## YBi2O4Cl [P4/mmm], at 300 K
DFT-r2SCAN results
third-order anharmonic force in classically sampled thermal configurations as a percent of the harmonic force: 15
four-phonon share of heat-carrying phonon scattering in per cent: 9
tunnelling contribution as a percentage of thermal conductivity: 4

## F4KPr [No. 62], evaluated at temperature T = 300 K
DFT-r2SCAN results
third-order anharmonic force in classically sampled thermal configurations as a percent of the harmonic force: 20
four-phonon share of heat-carrying phonon scattering in per cent: 7
tunnelling contribution as a percentage of thermal conductivity: 13

## CoRu [Pmma], at 300 K
DFT-r2SCAN results
third-order anharmonic force in classically sampled thermal configurations as a percent of the harmonic force: 14
four-phonon share of heat-carrying phonon scattering in per cent: 11
tunnelling contribution as a percentage of thermal conductivity: 1

## Bi5Co5Nb4 [No. 82], evaluated at temperature T = 600 K
DFT-r2SCAN results
third-order anharmonic force in classically sampled thermal configurations as a percent of the harmonic force: 17
four-phonon share of heat-carrying phonon scattering in per cent: 5
tunnelling contribution as a percentage of thermal conductivity: 6

## Mg14NiO16Zn [No. 123], evaluated at temperature T = 600 K
r2SCAN+U results
third-order anharmonic force in classically sampled thermal configurations as a percent of the harmonic force: 19
four-phonon share of heat-carrying phonon scattering in per cent: 12

## NiO6PtSr3 [No. 167], evaluated at temperature T = 300 K
r2SCAN+U results
third-order anharmonic force in classically sampled thermal configurations as a percent of the harmonic force: 15
four-phonon share of heat-carrying phonon scattering in per cent: 7
tunnelling contribution as a percentage of thermal conductivity: 16

## MgSe4Tm2 spinel, evaluated at temperature T = 600 K
r2SCAN+rVV10 results
third-order anharmonic force in classically sampled thermal configurations as a percent of the harmonic force: 28
four-phonon share of heat-carrying phonon scattering in per cent: 18
tunnelling contribution as a percentage of thermal conductivity: 8

## As2Ca2Mg [No. 36], evaluated at temperature T = 300 K
r2SCAN+rVV10 results
third-order anharmonic force in classically sampled thermal configurations as a percent of the harmonic force: 17
four-phonon share of heat-carrying phonon scattering in per cent: 5
tunnelling contribution as a percentage of thermal conductivity: 5

## O4RhV [No. 63], evaluated at temperature T = 300 K
DFT-r2SCAN results
third-order anharmonic force in classically sampled thermal configurations as a percent of the harmonic force: 14
four-phonon share of heat-carrying phonon scattering in per cent: 3
tunnelling contribution as a percentage of thermal conductivity: 1

## MgZnNiTi3O9 [P3], at 300 K
r2SCAN+U results
third-order anharmonic force in classically sampled thermal configurations as a percent of the harmonic force: 15
four-phonon share of heat-carrying phonon scattering in per cent: 7
tunnelling contribution as a percentage of thermal conductivity: 14

## Ni2O6Sr3 [No. 167], evaluated at temperature T = 300 K
r2SCAN+U results
third-order anharmonic force in classically sampled thermal configurations as a percent of the harmonic force: 15
four-phonon share of heat-carrying phonon scattering in per cent: 4
tunnelling contribution as a percentage of thermal conductivity: 8

## Ga2Al4O9 [P-3c1], at 600 K
DFT-r2SCAN results
third-order anharmonic force in classically sampled thermal configurations as a percent of the harmonic force: 16
four-phonon share of heat-carrying phonon scattering in per cent: 6
tunnelling contribution as a percentage of thermal conductivity: 17

## AlF3 [No. 204], evaluated at temperature T = 600 K
DFT-r2SCAN results
third-order anharmonic force in classically sampled thermal configurations as a percent of the harmonic force: 19
four-phonon share of heat-carrying phonon scattering in per cent: 13
tunnelling contribution as a percentage of thermal conductivity: 17

## NiAs-type STi, evaluated at temperature T = 600 K
DFT-r2SCAN results
third-order anharmonic force in classically sampled thermal configurations as a percent of the harmonic force: 22
four-phonon share of heat-carrying phonon scattering in per cent: 10
tunnelling contribution as a percentage of thermal conductivity: 2

## Ca3Ga2O12SiSn2 [No. 142], evaluated at temperature T = 300 K
DFT-r2SCAN results
third-order anharmonic force in classically sampled thermal configurations as a percent of the harmonic force: 14
four-phonon share of heat-carrying phonon scattering in per cent: 4
tunnelling contribution as a percentage of thermal conductivity: 12

## BaAl2SiS6 [P1], at 600 K
DFT-r2SCAN results
third-order anharmonic force in classically sampled thermal configurations as a percent of the harmonic force: 23
four-phonon share of heat-carrying phonon scattering in per cent: 20
tunnelling contribution as a percentage of thermal conductivity: 31